DFT results

## YbCu2Si2 (ytterbium copper silicide) (I4/mmm)
r2SCAN+U results
ΔE(2+ → 3+): -0.04 eV per ion
volume contraction on going from the divalent to the trivalent state: 4.2 %

## PbEuSe2 (R-3m)
r2SCAN+U results
ΔE(2+ → 3+): 2.06 eV per ion
volume contraction on going from the divalent to the trivalent state: 5.1 %